Computed values

chalcopyrite cadmium silicon diarsenide, temperature: 300 K by r²SCAN → frequency below which heat is carried (50%) 31 cm-1, frequency below which heat is carried (90%) 81 cm-1
Ag5YBa2Se6 [#12], temperature: 300 K by r2SCAN+rVV10 → frequency below which heat is carried (50%) 26 cm-1, frequency below which heat is carried (90%) 107 cm-1
CoMgP4O12 [#15], temperature: 600 K by r2SCAN+U → frequency below which heat is carried (90%) 494 cm-1
CaBaSi [#62], temperature: 600 K by r²SCAN → frequency below which heat is carried (50%) 34 cm-1, frequency below which heat is carried (90%) 146 cm-1
GaLaCaO4 [#62], temperature: 300 K by r²SCAN → frequency below which heat is carried (50%) 54 cm-1, frequency below which heat is carried (90%) 144 cm-1
CuRhSnSe4 [Imma], at 600 K by r²SCAN → frequency below which heat is carried (50%) 33 cm-1, frequency below which heat is carried (90%) 76 cm-1
Cr2NiS4 [#12], temperature: 300 K by r²SCAN → frequency below which heat is carried (50%) 74 cm-1, frequency below which heat is carried (90%) 174 cm-1
Zn2MgP2 [#164], temperature: 300 K by r²SCAN → frequency below which heat is carried (50%) 64 cm-1, frequency below which heat is carried (90%) 128 cm-1
In2ZnSe2S2 [#5], temperature: 300 K by r2SCAN+rVV10 → frequency below which heat is carried (50%) 35 cm-1, frequency below which heat is carried (90%) 70 cm-1
PrEr3S6 [P21/m], at 300 K by r²SCAN → frequency below which heat is carried (50%) 44 cm-1, frequency below which heat is carried (90%) 102 cm-1
AlGaZnSe4 [#82], temperature: 300 K by r²SCAN → frequency below which heat is carried (50%) 44 cm-1, frequency below which heat is carried (90%) 85 cm-1
Co2CaF6 [#162], temperature: 300 K by r2SCAN+U → frequency below which heat is carried (50%) 68 cm-1, frequency below which heat is carried (90%) 207 cm-1
NaCaMn2(HPO4)2(PO4) [C2/c], at 600 K by r2SCAN+U → frequency below which heat is carried (50%) 61 cm-1, frequency below which heat is carried (90%) 234 cm-1
3R-MoSeS [R3m], at 600 K by r2SCAN+rVV10 → frequency below which heat is carried (50%) 84 cm-1, frequency below which heat is carried (90%) 145 cm-1
Mn3OF5 [C2/m], at 600 K by r2SCAN+U → frequency below which heat is carried (50%) 70 cm-1, frequency below which heat is carried (90%) 195 cm-1
ZnAl2S4 [I-4], at 600 K by r²SCAN → frequency below which heat is carried (50%) 52 cm-1, frequency below which heat is carried (90%) 90 cm-1
AlH3 [R-3c], at 600 K by r²SCAN → frequency below which heat is carried (50%) 167 cm-1, frequency below which heat is carried (90%) 287 cm-1
scandium sesquitelluride [#163], temperature: 600 K by r2SCAN+rVV10 → frequency below which heat is carried (50%) 38 cm-1, frequency below which heat is carried (90%) 76 cm-1
YAlSe3 [Pm], at 300 K by r2SCAN+rVV10 → frequency below which heat is carried (50%) 63 cm-1, frequency below which heat is carried (90%) 152 cm-1
U3LiO8 [#38], temperature: 600 K by r2SCAN+U → frequency below which heat is carried (50%) 65 cm-1, frequency below which heat is carried (90%) 202 cm-1
AlCuP2Se6 [#146], temperature: 600 K by r2SCAN+rVV10 → frequency below which heat is carried (50%) 32 cm-1, frequency below which heat is carried (90%) 80 cm-1
CaMgSn [P4/nmm], at 600 K by r²SCAN → frequency below which heat is carried (50%) 60 cm-1, frequency below which heat is carried (90%) 157 cm-1
SnSrSe3 [#62], temperature: 300 K by r2SCAN+rVV10 → frequency below which heat is carried (50%) 44 cm-1, frequency below which heat is carried (90%) 120 cm-1
AlMgLa3S7 [#173], temperature: 300 K by r²SCAN → frequency below which heat is carried (50%) 37 cm-1, frequency below which heat is carried (90%) 124 cm-1
AgZn2GaSe4 [Pm], at 300 K by r²SCAN → frequency below which heat is carried (50%) 43 cm-1, frequency below which heat is carried (90%) 106 cm-1
ordered Ba1.5Sr0.5Sn [#72], temperature: 300 K by r²SCAN → frequency below which heat is carried (50%) 29 cm-1, frequency below which heat is carried (90%) 104 cm-1
PdZnF6 [#148], temperature: 600 K by r²SCAN → frequency below which heat is carried (50%) 62 cm-1, frequency below which heat is carried (90%) 130 cm-1
LaOS [#64], temperature: 600 K by r²SCAN → frequency below which heat is carried (50%) 62 cm-1, frequency below which heat is carried (90%) 303 cm-1
WPdSrO6 [#149], temperature: 600 K by r²SCAN → frequency below which heat is carried (50%) 60 cm-1, frequency below which heat is carried (90%) 190 cm-1
potassium erbium bis(sulfate) [#14], temperature: 300 K by r²SCAN → frequency below which heat is carried (50%) 44 cm-1
alpha-CrPO4-type SrCo2FeP3O12, temperature: 600 K by r2SCAN+U → frequency below which heat is carried (50%) 59 cm-1, frequency below which heat is carried (90%) 310 cm-1
CsMnC3N3 [#225], temperature: 600 K by r²SCAN → frequency below which heat is carried (50%) 117 cm-1